crystal & space group & functional & result \\
\hline
HfZr2In & P4/mmm & DFT (r2SCAN) & ε_2 at 0.5 eV excluding the intraband (Drude) term 59; ε_2 at 0.75 eV excluding the intraband (Drude) term 62; ε_2 at 1 eV excluding the intraband (Drude) term 54; ε_2 at 1.25 eV excluding the intraband (Drude) term 39; ε_2 at 1.5 eV excluding the intraband (Drude) term 30; ε_2 at 2 eV excluding the intraband (Drude) term 22 \\
TiTaTe4 (titanium tantalum telluride) & No. 10 & r²SCAN+rVV10 & ε_2 at 0.5 eV excluding the intraband (Drude) term 22; ε_2 at 0.75 eV excluding the intraband (Drude) term 22; ε_2 at 1 eV excluding the intraband (Drude) term 16; ε_2 at 1.25 eV excluding the intraband (Drude) term 9.9; ε_2 at 1.5 eV excluding the intraband (Drude) term 8.3; ε_2 at 2 eV excluding the intraband (Drude) term 4.6 \\
ScAlSi & Pnma & DFT (r2SCAN) & ε_2 at 0.5 eV excluding the intraband (Drude) term 72; ε_2 at 0.75 eV excluding the intraband (Drude) term 50; ε_2 at 1 eV excluding the intraband (Drude) term 43; ε_2 at 1.25 eV excluding the intraband (Drude) term 32; ε_2 at 1.5 eV excluding the intraband (Drude) term 28; ε_2 at 2 eV excluding the intraband (Drude) term 21 \\
Y2Pt3CuGe4 (yttrium platinum copper germanide) & No. 115 & DFT (r2SCAN) & ε_2 at 0.5 eV excluding the intraband (Drude) term 46; ε_2 at 0.75 eV excluding the intraband (Drude) term 34; ε_2 at 1 eV excluding the intraband (Drude) term 26; ε_2 at 1.25 eV excluding the intraband (Drude) term 21; ε_2 at 1.5 eV excluding the intraband (Drude) term 16; ε_2 at 2 eV excluding the intraband (Drude) term 11 \\
Mg3Rh2PtZn3 intermetallic & No. 189 & DFT (r2SCAN) & ε_2 at 0.5 eV excluding the intraband (Drude) term 56; ε_2 at 0.75 eV excluding the intraband (Drude) term 45; ε_2 at 1 eV excluding the intraband (Drude) term 39; ε_2 at 1.25 eV excluding the intraband (Drude) term 22; ε_2 at 1.5 eV excluding the intraband (Drude) term 17; ε_2 at 2 eV excluding the intraband (Drude) term 14 \\
NbRuIrZn intermetallic & No. 216 & DFT (r2SCAN) & ε_2 at 3 eV excluding the intraband (Drude) term 45; ε_2 at 5 eV excluding the intraband (Drude) term 12 \\
Ca6Pt5Au & Immm & DFT (r2SCAN) & ε_2 at 3 eV excluding the intraband (Drude) term 5.2; ε_2 at 5 eV excluding the intraband (Drude) term 4.1 \\
CaPtZn2Si & Imm2 & DFT (r2SCAN) & ε_2 at 0.5 eV excluding the intraband (Drude) term 64; ε_2 at 0.75 eV excluding the intraband (Drude) term 46; ε_2 at 1 eV excluding the intraband (Drude) term 26; ε_2 at 1.25 eV excluding the intraband (Drude) term 21; ε_2 at 1.5 eV excluding the intraband (Drude) term 15; ε_2 at 2 eV excluding the intraband (Drude) term 11 \\
Sc3TiIn4 intermetallic & No. 123 & DFT (r2SCAN) & ε_2 at 3 eV excluding the intraband (Drude) term 14; ε_2 at 5 eV excluding the intraband (Drude) term 13 \\
Y6Au2Al intermetallic & No. 71 & DFT (r2SCAN) & ε_2 at 3 eV excluding the intraband (Drude) term 8.8; ε_2 at 5 eV excluding the intraband (Drude) term 5.0 \\
ScMg2Pt2 & Pmmn & DFT (r2SCAN) & ε_2 at 0.5 eV excluding the intraband (Drude) term 100; ε_2 at 0.75 eV excluding the intraband (Drude) term 59; ε_2 at 1 eV excluding the intraband (Drude) term 28; ε_2 at 1.25 eV excluding the intraband (Drude) term 24; ε_2 at 1.5 eV excluding the intraband (Drude) term 21; ε_2 at 2 eV excluding the intraband (Drude) term 13 \\
La2ScZn3Ga4 intermetallic & No. 115 & DFT (r2SCAN) & ε_2 at 3 eV excluding the intraband (Drude) term 14; ε_2 at 5 eV excluding the intraband (Drude) term 7.9 \\